Simulation summary

| Formula | Space group | Method | Result |
|---|---|---|---|
| TlKTeCl6 | I-4m2 | DFT (LDA) | unit cell volume 465.3 Å³; number of formula units Z 2; volume per atom 25.85 Å³ |
| Cs2K3NaH4Cl2 | C2 | DFT-PBEsol | unit cell volume (24 atoms) 707.5 Å³ |
| Ni4PdPt | F-43m | vdW-DF-cx | unit cell volume (Z = 4) 287.7 Å³; volume per atom 11.99 Å³ |
| MoTiN2 | P-3m1 | LAK | unit cell volume (Z = 1) 40.47 Å³ |
| TaW3Ru2 | Cmm2 | PET-MAD-S 1.6 (machine-learned potential) | unit cell volume 186.4 Å³; number of atoms in the cell 12 |
| ReCl2 | R-3m | DFT-r2SCAN | unit cell volume (hexagonal axes, Z = 3) 160.2 Å³ |
| SbGaN2 | P3m1 | DFT-PBE | unit cell volume 67.55 Å³; number of atoms in the cell 4 |
| AlNi4FeSc2B2 | P4/mbm | DFT-r2SCAN | unit cell volume (20 atoms) 228.2 Å³ |
| WNiF6 | R-3 | DFT-r2SCAN | unit cell volume (hexagonal axes) 304.0 Å³; number of atoms in the cell 24 |
| InScS3 | R3m | r2SCAN+rVV10 | unit cell volume (hexagonal axes) 349.1 Å³; number of formula units Z 3 |
| Nb5O2 | I4/mmm | rVV10 | unit cell volume (14 atoms) 202.9 Å³; volume per atom 14.49 Å³ |
| ZnCa2H6 | I4/mmm | DFT-r2SCAN | unit cell volume (Z = 2) 180.7 Å³ |
| BeCd2Mg2Se5 | Imm2 | vdW-DF3-opt2 | unit cell volume 504.9 Å³; number of atoms in the cell 20 |
| PbAs2S4 | R-3m | rev-vdW-DF2 | unit cell volume (hexagonal axes) 467.6 Å³; number of formula units Z 3 |
| ordered HgS0.5Te0.5 | R-3m | DFT (LDA) | unit cell volume (hexagonal axes) 276.9 Å³; number of atoms in the cell 12 |
| Sn2ZrS2Te2Se2 | C2/m | rev-vdW-DF2 | unit cell volume 498.8 Å³; number of atoms in the cell 18; volume per atom 27.71 Å³ |